Task: estimate the r²SCAN result for triclinic CeHf7O16 (P1) (at 300 K).
Answer: lattice thermal conductivity (a) 6.1 W/(m K), lattice thermal conductivity (b) 6.2 W/(m K) and lattice thermal conductivity (c) 5.9 W/(m K)